hexagonal Ta₃WN₄ in P-6m2, hexagonal by DFT-r2SCAN → mass per unit volume 15.32 g/cm^3, energy relative to the most stable decomposition products 94 meV per atom, crystal binding energy relative to isolated atoms 7.40 eV atom⁻¹, density of states at the Fermi energy 0.37 per eV per atom